Calculated properties

r2SCAN+rVV10 predicts that a film of RbSmO$_{2}$(10-14) (R-3m) on CsPbBr$_{3}$(010) (Pnma) has a W$_{sep}$ of 0.580 J m-2, a shortest film–substrate distance of 2.17 angstrom and an interface dipole (ID) of -1.84 eV.

r2SCAN + spin-orbit coupling predicts that tetragonal FeMgY$_{2}$ (P4/mmm, tetragonal) has a spin-only saturation magnetization μ₀M_s of 0.23 T.

r2SCAN meta-GGA gives monoclinic Sc$_{5}$AsS$_{5}$ (C2/m, monoclinic) a G of 59.0 GPa, an E of 144 GPa, a Poisson's ratio of 0.22, a density of 3.52 g cm⁻³, a bulk modulus B of 85.9 GPa and an A^U of 0.44.

r2SCAN+rVV10 shifted to the HSE06 gap gives trigonal ordered Cs$_{0.5}$K$_{1.5}$NaBi (P3m1, trigonal) a long-wavelength refractive index of 2.83, an electronic part of the relative permittivity (ε$_{el}$) of 7.99, a n at 589 nm of 3.15, a birefringence in the long-wavelength limit of 0.168, a refractive-index anisotropy at 589 nm of 0.133 and a photon energy at which the direct absorption coefficient reaches 1 μm⁻¹ of 0.66 eV.